We ran PET-OMat-S (machine-learned potential) on TiNi2Al3 (space group P4/mmm, no. 123) and found that its conventional cell volume (6 atoms) is 80.23 Å³.
We ran DFT-PBEsol on HgC2Se2 (space group Pc) and found that its cell volume V is 261.1 Å³ and its number of atoms in the cell is 10.
When Fe8Si (space group I4/mmm, no. 139) is calculated with DFT-r2SCAN, the volume of the conventional unit cell is 211.1 Å³ and the number of atoms in the cell is 18.
We ran DFT-HSE06 on Sr2LaGaO5 (space group Ima2, no. 46) and found that its conventional cell volume is 531.0 Å³, its number of atoms in the cell is 36 and its volume per atom is 14.75 Å³.
When NiCuAl2 (space group P2/m) is calculated with DFT-PBE, the cell volume V is 52.49 Å³ and the number of formula units Z is 1.
When CsRbHgTe (space group F-43m) is calculated with SCAN, the conventional cell volume is 679.8 Å³ and the number of atoms in the cell is 16.
When KPd3Bi4 (space group P-3m1) is calculated with DFT-PBEsol, the conventional cell volume (Z = 1) is 212.0 Å³ and the volume per atom is 26.50 Å³.
When rock-salt cadmium oxide is calculated with BLYP, the unit cell volume (Z = 4) is 112.9 Å³.
When V2CrSi (space group Ama2, no. 40) is calculated with DFT-r2SCAN, the unit-cell volume is 195.2 Å³ and the number of atoms in the cell is 16.
We ran DFT-r2SCAN on Ca3Bi2Ge3O12 (space group Ia-3d, no. 230) and found that its unit cell volume (Z = 8) is 2186 Å³.
When TaW3Nb2 (space group Cmm2, no. 35) is calculated with HISS, the cell volume is 200.4 Å³ and the number of formula units Z is 2.
When Cs2PdAu2 (space group Immm, no. 71) is calculated with r2SCAN+rVV10, the cell volume (Z = 2) is 294.0 Å³ and the volume per atom is 29.40 Å³.
We ran rev-vdW-DF2 on V2ClI5 (space group Amm2, no. 38) and found that its conventional cell volume is 524.7 Å³ and its number of formula units Z is 2.
We ran r2SCAN+U on CuFe2(P2O7)2 (space group P2_1/c, no. 14) and found that its unit cell volume is 536.8 Å³ and its number of formula units Z is 2.
We ran DFT-PBEsol on WMoCo6 (space group P4/mmm) and found that its unit cell volume (8 atoms) is 89.66 Å³.
We ran WC on Zn3InGaO6 (space group R3m, no. 160) and found that its cell volume (hexagonal axes, 33 atoms) is 392.8 Å³.
When SrIn2As2 (space group P6_3/mmc, no. 194) is calculated with DFT-HSE06, the volume of the unit cell is 284.9 Å³ and the number of atoms in the cell is 10.
We ran DFT-r2SCAN on Ti2Pt3 (space group C2/m, no. 12) and found that its conventional cell volume is 153.7 Å³ and its number of formula units Z is 2.
We ran DFT-r2SCAN on L12 PtAu3 (space group Pm-3m) and found that its volume of the unit cell is 67.84 Å³ and its number of atoms in the cell is 4.
We ran DFT-r2SCAN on La2CoAgIn (space group P4/mmm, no. 123) and found that its unit cell volume is 134.5 Å³ and its number of formula units Z is 1.
When D022 niobium trialuminide is calculated with vdW-DF-cx, the cell volume (Z = 2) is 126.4 Å³.
We ran DFT-r2SCAN on SrBiAgSe3 (space group Cmcm, no. 63) and found that its unit cell volume (24 atoms) is 637.6 Å³ and its volume per atom is 26.57 Å³.
When CoVO3 (space group P-1, no. 2) is calculated with DFT-r2SCAN, the cell volume (10 atoms) is 98.40 Å³.
When CdZnSe2 (space group P3m1, no. 156) is calculated with PET-OMAD-S (machine-learned potential), the unit cell volume is 100.8 Å³ and the number of formula units Z is 1.